Computed values

We ran PBEsol+DMFT at 600 K with a fixed double counting, paramagnetic on MnTi3 [Immm] and found that its E_g (DMFT, paramagnetic) is 0.0 eV, its m*/m_band (DMFT) is 1.20, its Sommerfeld parameter γ per f.u. in dynamical mean-field theory (DMFT) is 9.4 mJ/(mol K²), its maximum instantaneous local moment along a single axis (DMFT) is 1.83 μB and its long-time local moment from DMFT is 0.13 μB. We ran r2SCAN+DMFT at 600 K with a fixed double counting, paramagnetic on As4Ni4Ti3 [Immm] (double counting: fixed, bands: r2scan, kelvin: 600) and found that its E_g (DMFT, paramagnetic) is 0.0 eV, its m*/m_band (DMFT) is 1.25, its Sommerfeld parameter γ per f.u. in dynamical mean-field theory (DMFT) is 18.6 mJ/(mol K²), its max. long-lived local moment m_z (DMFT, PM phase) is 0.18 μB and its maximum instantaneous local moment along a single axis (DMFT) is 1.58 μB. When Au3Mn [P63/mmc] is calculated with r2SCAN+DMFT at 600 K with a fixed double counting, paramagnetic, the E_g (DMFT, paramagnetic) is 0.0 eV, the maximum instantaneous local moment along a single axis (DMFT) is 4.01 μB and the max. long-lived local moment m_z (DMFT, PM phase) is 3.90 μB. We ran PBEsol+DMFT at 600 K with a fixed double counting, paramagnetic on In9Ni4Y11 [Cmmm] and found that its E_g (DMFT, paramagnetic) is 0.0 eV, its m*/m_band (DMFT) is 1.03, its Sommerfeld parameter γ per f.u. in dynamical mean-field theory (DMFT) is 29.3 mJ/(mol K²), its maximum instantaneous local moment along a single axis (DMFT) is 1.01 μB and its max. long-lived local moment m_z (DMFT, PM phase) is 0.04 μB. We ran r2SCAN+DMFT at 600 K with a fixed double counting, paramagnetic on MnSn4Ti [P6222] (double counting: fixed, kelvin: 600) and found that its E_g (DMFT, paramagnetic) is 0.0 eV, its max. long-lived local moment m_z (DMFT, PM phase) is 2.80 μB and its maximum instantaneous local moment along a single axis (DMFT) is 3.15 μB. We ran PBEsol+DMFT at 600 K with a fixed double counting, paramagnetic on B2FeMo2 [P4/mbm] (double counting: fixed, kelvin: 600) and found that its E_g (DMFT, paramagnetic) is 0.0 eV, its long-time local moment from DMFT is 1.60 μB and its instantaneous local moment (DFT+DMFT) is 2.22 μB. We ran PBEsol+DMFT at 600 K with a fixed double counting, paramagnetic on CrCoAl2 [P4/mmm] (double counting: fixed, bands: pbesol, kelvin: 600) and found that its E_g (DMFT, paramagnetic) is 0.0 eV, its max. long-lived local moment m_z (DMFT, PM phase) is 2.81 μB and its maximum instantaneous local moment along a single axis (DMFT) is 3.24 μB.